Simulation summary

The point defect Sb_{Ge} in GeSb4S7 (P21/m) was studied in r²SCAN+rVV10 with HSE06 band edges, where its transition level above valence band (+1/-1) equals 1.46 eV and its transition level below conduction band (+1/-1) equals 0.17 eV.

Mg on Al's site in GaAl2N3 (Cm) (site 2a at 0.39 0 0.28) was studied in r²SCAN with HSE06 band edges (remark: further charges may be stable), where its transition level above valence band (0/-1) equals 0.85 eV and its transition level below conduction band (0/-1) equals 3.83 eV.

The (Cl_{S} + V_{Zn}) complex in zinc-blende ZnS (F-43m) was studied in r²SCAN (remark: the host may rearrange around Cl_S–v_Zn(+1)), where its transition level above valence band (+1/-1) equals 0.13 eV.

The point defect Mg_{Si} in bridgmanite (MgSiO3) was studied in r²SCAN with HSE06 band edges (remark: further charges may be stable), where its transition level above valence band (-1/-2) equals 2.00 eV and its transition level below conduction band (-1/-2) equals 5.94 eV.

Within HSE06, the point defect V_{Sb} in cubic K3Sb is found to have a transition level above valence band (+2/+1) of 0.66 eV, a transition level below conduction band (+2/+1) of 0.81 eV, a transition level above valence band (+1/0) of 1.46 eV and a transition level below conduction band (+1/0) of 0.01 eV.

Within HSE06, the point defect H_{i} in ordered Hg0.25Cd0.75Se (P-43m) is found to have a transition level above valence band (+1/0) of 1.07 eV and a transition level below conduction band (+1/0) of 0.00 eV.

Within r²SCAN with HSE06 band edges, the point defect Mo_{i} in wolframite-type MgMoO4 (remark: further charges may be stable) is found to have a transition level above valence band (+6/+5) of 1.29 eV, a transition level below conduction band (+6/+5) of 2.66 eV, a transition level above valence band (+4/+2) of 1.95 eV and a transition level below conduction band (+4/+2) of 1.99 eV.

N on O's site in K2Zr(BO3)2 (R-3m) was studied in DD-RSH-CAM, where its transition level above valence band (0/-1) equals 4.10 eV and its transition level below conduction band (0/-1) equals 3.50 eV.

The point defect H_{i} in alpha-YSF was studied in r²SCAN with HSE06 band edges, where its transition level above valence band (+1/0) equals 2.26 eV and its transition level below conduction band (+1/0) equals 0.02 eV.

The point defect S_{P} in ordered InAs0.25P0.75 (Amm2) (site 4d at 0 0.25 0.62) was studied in r²SCAN+rVV10 with HSE06 band edges, where its transition level above valence band (+1/0) equals 1.09 eV and its transition level below conduction band (+1/0) equals 0.01 eV.

The point defect V_{Te} in AgZnGaTe3 (Cm) (site 2a at 0.5 0 0.73) was studied in r²SCAN+rVV10 with HSE06 band edges, where its transition level above valence band (0/-1) equals 0.59 eV, its transition level below conduction band (0/-1) equals 0.39 eV, its transition level above valence band (-1/-2) equals 0.75 eV and its transition level below conduction band (-1/-2) equals 0.23 eV.

Within r²SCAN+rVV10 with HSE06 band edges, the point defect F_{Se} in ordered AgGaTe1.5Se0.5 (C2) is found to have a transition level above valence band (+1/-1) of 0.72 eV and a transition level below conduction band (+1/-1) of 0.53 eV.

Te on Sb's site in Sb2TeSe2 (R3m) (site 3a at 0 0 0) was studied in r²SCAN+rVV10 with HSE06 band edges, where its transition level above valence band (+1/0) equals 0.64 eV and its transition level below conduction band (+1/0) equals 0.00 eV.

Within r²SCAN+rVV10 with HSE06 band edges, H vacancy in NH4Y(C2O4)(SO4)·H2O (P21/c) (site 4e at 0.03 0.59 0.26) is found to have a transition level above valence band (+1/0) of 1.54 eV, a transition level below conduction band (+1/0) of 3.68 eV, a transition level above valence band (0/-1) of 2.55 eV and a transition level below conduction band (0/-1) of 2.68 eV.

Zn vacancy in MgZnS2 (P-4m2) was studied in r²SCAN with HSE06 band edges (remark: further charges may be stable), where its transition level above valence band (+2/0) equals 0.83 eV, its transition level below conduction band (+2/0) equals 2.98 eV, its transition level above valence band (-1/-2) equals 1.95 eV and its transition level below conduction band (-1/-2) equals 1.86 eV.

The point defect Si_{B} in Ba2BN2F (Pnma) was studied in HSE06, where its transition level above valence band (+1/0) equals 1.21 eV, its transition level below conduction band (+1/0) equals 2.48 eV, its transition level above valence band (0/-1) equals 1.93 eV, its transition level below conduction band (0/-1) equals 1.76 eV, its transition level above valence band (-1/-2) equals 3.60 eV and its transition level below conduction band (-1/-2) equals 0.10 eV.

The point defect Mg_{i} in spinel Mg2GeO4 was studied in r²SCAN with HSE06 band edges (remark: further charges may be stable), where its transition level above valence band (+2/0) equals 3.91 eV and its transition level below conduction band (+2/0) equals 1.31 eV.

The point defect Fe_{Al} in mullite-type Bi2Al4O9 (site 4e at 0 0 0.26) was studied in r²SCAN with HSE06 band edges, where its transition level above valence band (+2/+1) equals 0.68 eV, its transition level below conduction band (+2/+1) equals 3.42 eV, its transition level above valence band (+1/0) equals 1.28 eV, its transition level below conduction band (+1/0) equals 2.82 eV and its transition level above valence band (0/-1) equals 3.58 eV.

The point defect H_{i} in BiBO3 (P21/c) was studied in HSE06, where its transition level above valence band (+1/-1) equals 2.87 eV and its transition level below conduction band (+1/-1) equals 1.56 eV.

The point defect H_{i} in Ge7Si25 (P1) was studied in HSE06, where its transition level above valence band (+1/-1) equals 0.61 eV and its transition level below conduction band (+1/-1) equals 0.45 eV.

Within HSE06, the point defect B_{Si} in FeSi-type RuSi is found to have a transition level above valence band (0/-1) of 0.01 eV and a transition level below conduction band (0/-1) of 0.75 eV.

The point defect Sn_{In} in ordered In0.875Al0.125As (F-43m) (site 4a at 0 0 0) was studied in HSE06 (remark: further charges may be stable), where its transition level above valence band (+1/0) equals 0.69 eV and its transition level below conduction band (+1/0) equals 0.00 eV.

Within HSE06, the point defect N_{O} in anhydrite (CaSO4) (Cmcm) (site 8g at 0.17 0.51 0.25) (remark: further charges may be stable) is found to have a transition level above valence band (0/-1) of 3.09 eV and a transition level below conduction band (0/-1) of 5.00 eV.

Within HSE06, the point defect In_{Cd} in CdGa4Sb4Se (R3m) is found to have a transition level above valence band (+1/0) of 0.80 eV and a transition level below conduction band (+1/0) of 0.00 eV.

The (P_{Si} + S_{O}) complex in low quartz (SiO2) was studied in PBE0, where its transition level above valence band (+2/+1) equals 0.45 eV.

The point defect V_{Ge} in Al2GeSe (I-42d) was studied in HSE06 (remark: further charges may be stable), where its transition level above valence band (+2/0) equals 0.33 eV, its transition level below conduction band (+2/0) equals 1.48 eV, its transition level above valence band (0/-2) equals 1.16 eV and its transition level below conduction band (0/-2) equals 0.65 eV.

Within r²SCAN with HSE06 band edges, the point defect Cr_{i} in cubic Dy2O3 (remark: further charges may be stable; 4f levels left out) is found to have a transition level above valence band (+1/0) of 4.67 eV and a transition level below conduction band (+1/0) of 0.82 eV.

Within r²SCAN with HSE06 band edges, Al on Mg's site in Mg2SeS (R-3m) is found to have a transition level above valence band (+1/0) of 2.66 eV, a transition level below conduction band (+1/0) of 0.24 eV, a transition level above valence band (0/-1) of 2.75 eV and a transition level below conduction band (0/-1) of 0.14 eV.

N on O's site next to Y on La's site in hexagonal La2O3 (P-3m1) was studied in r²SCAN (remark: the host may rearrange around N_O–Y_La(+5); N_O–Y_La(+5) may not be converged; the host may rearrange around N_O–Y_La(+4)), where its transition level above valence band (+5/+4) equals 0.48 eV.

The point defect V_{In} in InO (I4/mmm) was studied in r²SCAN with HSE06 band edges (remark: further charges may be stable), where its transition level above valence band (+1/-1) equals 0.78 eV, its transition level below conduction band (+1/-1) equals 0.85 eV, its transition level above valence band (-1/-2) equals 1.35 eV and its transition level below conduction band (-1/-2) equals 0.29 eV.

Within DD-RSH-CAM, the point defect F_{Se} in SbSe2 (C2/m) (site 4i at 0.35 0 0.4) (remark: further charges may be stable) is found to have a transition level above valence band (+1/-1) of 1.20 eV and a transition level below conduction band (+1/-1) of 0.02 eV.

As on Ge's site next to As on Ge's site in rutile GeO2 (P42/mnm) was studied in r²SCAN, where its transition level above valence band (+2/0) equals 2.19 eV.